Computed values

| Crystal | Space group | System | Method | CBM depth below vacuum [eV] |
|---|---|---|---|---|
| Rb2PaF7 | C2/c | (10-1) surface, ending in F over Rb, from the bulk band edges | r2SCAN meta-GGA | 3.3 |
| rhombohedral MnBi<sub>6</sub>Se<sub>10</sub>(0001) surface | R-3m, rhombohedral | outermost layer Se, subsurface Bi, Se, Bi, Se, Se, Bi and Se, from the bulk band edges | HSE06 hybrid DFT | 4.9 |
| orthorhombic HfLa<sub>2</sub>O<sub>5</sub>(001) surface | Pnma, orthorhombic | outermost layer O, subsurface La, from the bulk band edges | HSE06 hybrid DFT | 0.5 |
| triclinic Ca(H<sub>2</sub>PO<sub>4</sub>)<sub>2</sub>·H<sub>2</sub>O(-123) surface | P-1, triclinic | outermost layer H, subsurface H (out of CaH<sub>4</sub>O<sub>5</sub>), O (out of HPO<sub>2</sub>), H<sub>2</sub>O (out of CaH<sub>4</sub>O<sub>5</sub>), O (out of PO<sub>2</sub>), PO (out of PO<sub>2</sub>), H, CaH<sub>2</sub>O<sub>4</sub> (out of CaH<sub>4</sub>O<sub>5</sub>), HPO (out of HPO<sub>2</sub>), HPO<sub>2</sub>, CaH<sub>3</sub>O<sub>5</sub> (out of CaH<sub>4</sub>O<sub>5</sub>) and PO<sub>2</sub>, from the bulk band edges | HSE06 hybrid DFT | 0.5 |
| trigonal KGeO<sub>6</sub>I(11-20) surface | P312, trigonal | thickness t = 7.6 Å | TM | 5.1 |
| cubic mercuric fluoride (HgF<sub>2</sub>) | Fm-3m, cubic | (110) surface plane, thickness t = 15.7 Å | DFT (PBEsol) | 6.4 |